Q: What does PET-OMAD-S (machine-learned potential) give for zinc-blende ZnS [F-43m]?
A: The Voigt–Reuss–Hill shear modulus is 33.33 GPa, the aggregate Young's modulus Y (VRH) is 87.21 GPa, the C11 is 102.4 GPa, the C12 is 62.39 GPa, the C44 is 46.96 GPa and the Hill-averaged Poisson ratio is 0.308.
In the lab, it shows a shear modulus of 33 GPa (cubic, polycrystal, 293 K), a Young's modulus of 74.5 GPa (Cleartran), a C11 of 106.7 GPa (zincblende), a C12 of 65.3 GPa (zincblende, 300 K), a C44 of 43.6 GPa (sphalerite, single crystal, 298 K) and a Poisson's ratio of 0.29 (sphalerite, CVD material).